Computed values

Calculations on a substitutional Sb impurity at the Co site (SbCo) in IrCoF6 (R-3) (1 in 4) with HSE yield a density of states N(E) averaged over approximately E_F ± 0.4 eV of 0.147 states/eV per atom, a spin polarization around the Fermi energy of -100 %, a net μ_spin per cell of 12 μB and a largest local magnetic moment (spin contribution) of 2.740 μB.

With HSE, we obtain for HgZn2AgMg2 (C2/m) a density of states N(E) averaged over approximately E_F ± 0.4 eV of 0.229 states/eV per atom and a highest Γ-point phonon frequency of the simulation cell of 245.3 cm^-1.

Calculations on CaMo2Ge2C (P4/mmm) with HSE yield a density of states N(E) averaged over approximately E_F ± 0.4 eV of 0.293 states/eV per atom.

With GGA-PBEsol, we obtain for a neutral Pd vacancy (site 5 of 5) in MnPd14Ga (P4/mmm) (32-atom cell) a density of states N(E) averaged over approximately E_F ± 0.4 eV of 1.177 states/eV per atom, a spin polarization around the Fermi energy of 4.90 % and a largest local magnetic moment (spin contribution) of 3.925 μB.

With r²SCAN, we obtain for a neutral Nb vacancy in Nb2RuIr9 (P4/mmm) (48-atom cell) a density of states N(E) averaged over approximately E_F ± 0.4 eV of 0.684 states/eV per atom.

Calculations on OsSb6O12 (R-3) (on the lattice of OsBi6O12) with r2SCAN+D3(BJ) yield a density of states N(E) averaged over approximately E_F ± 0.4 eV of 0.322 states/eV per atom.

Calculations on CuAu-I-type MnIr (+3.6% shear strain between [110] and [001]) with r²SCAN yield a density of states N(E) averaged over approximately E_F ± 0.4 eV of 1.109 states/eV per atom, a highest Γ-point phonon frequency of the simulation cell of 260.4 cm^-1, a largest local magnetic moment (spin contribution) of 3.435 μB, a ΔE vs. the undeformed cell of 8.615 meV atom⁻¹ and a σ_shear of 5.564 GPa.

Calculations on WTl6O12 (R-3) (on the lattice of La6WO12) with GGA-PBEsol yield a density of states N(E) averaged over approximately E_F ± 0.4 eV of 0.455 states/eV per atom.

Calculations on a neutral In vacancy (VIn) in InTl2Fr (P21/m) (32-atom cell) with HSE12s yield a density of states N(E) averaged over approximately E_F ± 0.4 eV of 0.440 states/eV per atom.

Calculations on a substitutional Co impurity at the Ir site (CoIr) in Al2IrLa (R3m) (1 in 16) with HSEsol yield a density of states N(E) averaged over approximately E_F ± 0.4 eV of 0.541 states/eV per atom.

With optB88-vdW, we obtain for Ba substituting for Sr in infinite-layer SrCuO2 (P4/mmm) (1 in 8) a density of states N(E) averaged over approximately E_F ± 0.4 eV of 0.215 states/eV per atom.

With r2SCAN+D3(BJ), we obtain for C4N5S3 (P-1) (at 4 GPa) a density of states N(E) averaged over approximately E_F ± 0.4 eV of 0.146 states/eV per atom.

With GAM, we obtain for AlGa5Co6 (Cmmm) a density of states N(E) averaged over approximately E_F ± 0.4 eV of 0.587 states/eV per atom.

With AM05, we obtain for RuMoTa4C2N4 (Cm) (+1.5% biaxial strain in the (001) plane, other dimensions held) a density of states N(E) averaged over approximately E_F ± 0.4 eV of 0.444 states/eV per atom, a ΔE vs. the undeformed cell of 9.804 meV atom⁻¹ and an average in-plane stress (tensile positive) of 8.903 GPa.

Calculations on Zn6Ba5 (P-6m2) with SCAN+rVV10 yield a density of states N(E) averaged over approximately E_F ± 0.4 eV of 0.794 states/eV per atom.

Calculations on MnGeTe3 (R-3) (spins ferromagnetic) with rev-vdW-DF2 yield a density of states N(E) averaged over approximately E_F ± 0.4 eV of 0.593 states/eV per atom, a spin polarization around the Fermi energy of 3.41 % and a largest local magnetic moment (spin contribution) of 3.358 μB.

With GGA-PBEsol, we obtain for V2ZnO4 (R3m) (no spin) a density of states N(E) averaged over approximately E_F ± 0.4 eV of 0.564 states/eV per atom and an energy difference E − E_FM (reference initialized as FM) of -76.06 meV per V atom.

With HSE, we obtain for neutral Mg on the In site (Mg_In) (site 2 of 2) in VIn2MgO6 (R3) (40-atom cell) a density of states N(E) averaged over approximately E_F ± 0.4 eV of 0.000 states/eV per atom, a net μ_spin per cell of 3 μB and a largest local magnetic moment (spin contribution) of 0.825 μB.

Calculations on In4PTe3 (Pm-3m) with DFT-LDA yield a density of states N(E) averaged over approximately E_F ± 0.4 eV of 0.311 states/eV per atom, a modulus of rigidity (Hill average) of 25.44 GPa, an E_VRH of 66.74 GPa, a highest Γ-point phonon frequency of the simulation cell of 153.7 cm^-1, a Poisson's ratio from the Hill-averaged bulk and shear moduli of 0.311 and a longitudinal sound speed in the polycrystalline material of 3.677 km s⁻¹.

With mBEEF, we obtain for CoSi2 (I4/mcm) a density of states N(E) averaged over approximately E_F ± 0.4 eV of 0.329 states/eV per atom.

Calculations on In2B6N5P3 (P3m1) with HSE yield a density of states N(E) averaged over approximately E_F ± 0.4 eV of 0.035 states/eV per atom.

Calculations on SnNb2Ca2Ge (Cmcm) (-0.5% uniaxial strain along [010]) with HSE yield a density of states N(E) averaged over approximately E_F ± 0.4 eV of 0.523 states/eV per atom, a ΔE vs. the undeformed cell of 0.173 meV atom⁻¹ and a σ (uniaxial, tension positive) of -0.428 GPa.

Calculations on a neutral Ru-on-W antisite (site 3 of 3) in Ta6W5Ru (Immm) (24-atom cell) with HSE yield a density of states N(E) averaged over approximately E_F ± 0.4 eV of 0.428 states/eV per atom.

With SCAN, we obtain for Ni4CoMnMg2N2 (I4/mmm) (remark: not the ground state) a density of states N(E) averaged over approximately E_F ± 0.4 eV of 0.505 states/eV per atom, a spin polarization around the Fermi energy of -22.20 % and a largest local magnetic moment (spin contribution) of 3.304 μB.

With r²SCAN, we obtain for Cd4MnPd5 (P4/mmm) (spins ferromagnetic) a density of states N(E) averaged over approximately E_F ± 0.4 eV of 0.290 states/eV per atom, a spin polarization around the Fermi energy of -8.73 % and a largest local magnetic moment (spin contribution) of 3.980 μB.

With rSCAN, we obtain for Sn6Ge5Pb (P3m1) a density of states N(E) averaged over approximately E_F ± 0.4 eV of 0.176 states/eV per atom.

Calculations on InCr2Sc6S3 (C2/m) with GGA-PBEsol (remark: not the ground state) yield a density of states N(E) averaged over approximately E_F ± 0.4 eV of 0.766 states/eV per atom, a spin polarization around the Fermi energy of -17.75 %, a modulus of rigidity (Hill average) of 40.24 GPa, an E_VRH of 101.7 GPa, a largest local magnetic moment (spin contribution) of 3.763 μB and a Poisson's ratio from the Hill-averaged bulk and shear moduli of 0.263.

Calculations on a neutral Ag vacancy (VAg) in Ag2SrBa2 (P4/mbm) (30-atom cell) with HSE yield a density of states N(E) averaged over approximately E_F ± 0.4 eV of 0.674 states/eV per atom.

Calculations on Ni3CuRh6Ru6 (Fmm2) with r2SCAN+rVV10 yield a density of states N(E) averaged over approximately E_F ± 0.4 eV of 1.253 states/eV per atom.

With OFR2, we obtain for Al8CoNb2 (P4/mmm) a density of states N(E) averaged over approximately E_F ± 0.4 eV of 0.497 states/eV per atom.

With r²SCAN, we obtain for Fe3Au5 (P2/m) (remark: not the ground state) a density of states N(E) averaged over approximately E_F ± 0.4 eV of 0.655 states/eV per atom and a largest local magnetic moment (spin contribution) of 3.325 μB.

With GGA-PBEsol, we obtain for HgSn2MgSe4 (P2/m) a density of states N(E) averaged over approximately E_F ± 0.4 eV of 0.223 states/eV per atom.